Q: What does r2SCAN+U+rVV10 give for monoclinic KTlFeCl₅ (No. 15)?
A: The absolute value of the spin moment μS at the Fe site (SOC included) is 3.88 μ_B.

Task: estimate the r2SCAN meta-GGA result for monoclinic CaP₂N₄ (No. 9).
Answer: shortest P–N bond length 1.61 Å and shortest Ca–N bond length 2.34 Å

Task: estimate the r2SCAN+rVV10 with HSE06 band edges result for a cubic GeTe(111)/tetragonal AgGaTe₂(101) stack.
Answer: barrier height for holes going from the film to the substrate 0.474 eV and barrier height for electrons going from the substrate to the film -0.303 eV

Task: estimate the r2SCAN meta-GGA result for tetragonal BaAu₂F₈ (No. 82).
Answer: elastic modulus c11 37.5 GPa, elastic modulus c12 21.5 GPa, elastic modulus c13 18.8 GPa, elastic modulus c33 24.9 GPa, elastic modulus c44 8.9 GPa and elastic modulus c66 11.6 GPa